BaC₂O₄ (No. 2) by HSE06 → calculated least direct gap 5.05 eV, calculated band gap with spin-orbit coupling 4.88 eV
NaMgTlF₄ (No. 107) by r2SCAN (remark: without LO-TO splitting) → highest zone-center phonon frequency 521 cm-1